| Crystal | Symmetry | System | Method | Remark | Result | lab value |
|---|---|---|---|---|---|---|
| Gd2TiO5 | Pnma | - | r2SCAN | - | ∂Eg/∂p 6.2 meV/GPa; computed bandgap volume deformation potential αV -0.87 eV; computed derivative of the smallest direct gap with respect to ln V -0.92 eV; fractional change in magnetic moment per fractional change in volume 0.02; bulk modulus B 141 GPa | - |
| HfZr2Pd | P4/mmm | - | BEEF-vdW | - | lowest zone-center optical phonon frequency (negative if imaginary) 90.55 1/cm | - |
| ScMgAgGa | F-43m | - | r2SCAN | - | bulk modulus K 79 GPa | - |
| LaInBi3 | P21/m | - | r2SCAN+rVV10 | - | avg. Bader charge (La) 1.46 e; avg. Bader charge (In) 0.19 e; avg. Bader charge (Bi) -0.55 e | - |
| ScRhPb | Pnma | - | PBEsol | without LO-TO splitting | highest-frequency Γ mode without LO–TO splitting 234 1/cm | - |
| PbB2O3F2 | P31m | temperature: 300 K | r2SCAN | - | cubic anharmonic force as a percentage of the harmonic force at classical thermal displacements 12; percent of heat-carrying phonon scattering due to four-phonon processes 15; tunnelling contribution as a percentage of thermal conductivity 2 | - |
| VRh3Ga2 | P4/mmm | - | PET-OMat-S (machine-learned potential) | - | bulk modulus K 189 GPa | - |
| Tl2RuOF5 | I4mm | - | HSE06 | - | computed electronic band gap 2.61 eV | - |
| Na3IrCl7 | Cm | - | r2SCAN+rVV10 | - | ΔE_hull 82 meV atom⁻¹; cohesive energy (E_coh) 3.25 eV/atom; crystallographic density Dx 2.85 g/cm^3; energy of formation including the spin-orbit interaction -1.425 eV/atom; E_coh with spin-orbit coupling 3.17 eV/atom | - |
| Tb2O2Te | I4/mmm | - | r2SCAN+SOC | - | Seebeck coefficient α at 900 K without doping 534 μV/K | - |
| C15H15N3O3S | P-1 | - | r2SCAN+rVV10 shifted to the HSE06 gap | - | principal index of refraction at λ = 589 nm with vibration direction 45° from c 1.65; 589 nm refractive index along an indicatrix axis inclined at 39° to a 1.87; refractive index n at 31° from [010] (λ = 589 nm) 1.97 | - |
| CsRb2UF8 | I-4m2 | - | HSE06 | - | magnitude of the largest U magnetic moment within atomic spheres 0.88 μ_B | - |
| ScHf7O16 | Fm-3m | - | r2SCAN0 | - | maximum local magnetic moment 0.08 μ_B; magnetisation μ0M 0.05 T | - |
| CuCr2S3Br | R-3m | - | HSE06 | - | computed electronic band gap 1.16 eV | - |
| SiH2 | P21/m | - | r2SCAN+rVV10 | - | silicon 3p occupation number per atom 2.7; VBM-referenced center of mass of the occupied Si 3p partial DOS -1.83 eV; hydrogen 1s occupation number per atom 1.1; VBM-referenced center of mass of the occupied H 1s partial DOS -3.30 eV | - |
| V2MoO8 | Cmm2 | - | r2SCAN | without LO-TO splitting | highest-frequency Γ mode without LO–TO splitting 1007 1/cm | - |
| BaMg2(AsO4)2 | R-3 | - | r2SCAN | - | ∂Eg/∂p -2.8 meV/GPa; computed bandgap volume deformation potential αV 0.15 eV; computed derivative of the smallest direct gap with respect to ln V 0.15 eV; bulk modulus B 52.5 GPa | - |
| YHBrI | - | neutral vacant bromine site (Va_Br) in a sheet, simulation box of 36 atoms | HISS | - | computed maximum gap around the Fermi energy 2.510 eV; computed highest occupied to lowest unoccupied eigenvalue gap 1.516 eV; total spin moment ms of the cell 1 μ_B | - |
| SrBiO3 | R3 | - | r2SCAN | signs depend on the cell's orientation | SHG coefficient d22 18.2 pm/V; SHG coefficient d33 -5.16 pm/V; SHG coefficient d31 -1.32 pm/V; SHG coefficient d11 -1.31 pm/V | - |
| Ba2Zn4In3Sn | P-4m2 | - | r2SCAN | - | volume per atom 25.5 Å^3/atom | - |
| cubic Nb3Te (100) deposited on orthorhombic NiSi (001) | - | - | r2SCAN+rVV10 | - | work of separation per unit area 3.89 J/m^2; shortest interatomic distance across the interface 2.55 Å; ΔΦ (Nb3Te relative to NiSi) -0.831 eV | - |
| Ca3TaN3 | Cmcm | - | r2SCAN | - | bulk modulus K 88 GPa | - |
| SrCa(CO3)2 | Pmc21 | O vacancy, site 2b at 0.5 0.15 0.88, in the growth that favours it most | r2SCAN with HSE06 band edges | - | defect formation energy E^f for a mid-gap Fermi level 2.02 eV | - |
| YMg14Mn | Amm2 | - | r2SCAN | - | Y 4d partial density of states at the Fermi level per eV per Y atom 1.56; Mn 3d partial density of states at the Fermi level per eV per Mn atom 0.60 | - |
| Sc5Cu4Al | P4/mmm | +3% uniaxial deformation along [100] | r2SCAN+D3(BJ)-ATM | - | density of electronic states g(E) within roughly 0.2 eV on either side of the Fermi level 0.656 states/eV per atom | - |
| SrWO4 | P21/c | - | r2SCAN | - | computed direct band gap 5.35 eV; computed band gap including spin-orbit coupling 5.27 eV | - |
| La2AlSi | Amm2 | - | r2SCAN | - | density of states at the Fermi energy 0.44 per eV per atom | - |
| 4H-ZnS | P63mc | - | PBEsol | - | lowest zone-center optical phonon frequency (negative if imaginary) 56.91 1/cm; average κL at 300 K 33.81 W/m-K; lattice thermal conductivity κ⊥ (normal to c) at 300 K 34.29 W/m-K; κL,c(300 K) 32.85 W/m-K; isotopically pure lattice thermal conductivity κ_pure at 300 K, averaged over x, y and z 38.24 W/m-K | ZnS (phase not stated): thermal conductivity = 27 W/(m K) (grade ZnS(m)); ZnS (wurtzite, P63mc): thermal conductivity = 27 W/(m K) (in the basal plane) |
| K3ZnH5 (100) surface | I4/mcm | - | r2SCAN | - | E_surf 0.25 J/m^2 | - |
| CsNbS6 | Cc | - | r2SCAN+rVV10 shifted to the HSE06 gap | - | 589 nm refractive index along an indicatrix axis inclined at 19° to a 2.47; RI at 589 nm (along b) 2.55; principal index of refraction at λ = 589 nm with vibration direction 13° from c 2.75 | - |
| Sc2TiZnN | P4/mmm | -3% uniaxial deformation along [001] | MS-B86bl | - | computed electronic band gap 0.00 eV | - |
| LaAu2Zn | Cmcm | - | r2SCAN | - | La 5d partial density of states at the Fermi level per eV per La atom 1.26; La 4f partial density of states at the Fermi level per eV per La atom 0.15; Au 5d partial density of states at the Fermi level per eV per Au atom 0.074; Zn 3d partial density of states at the Fermi level per eV per Zn atom 0.011 | - |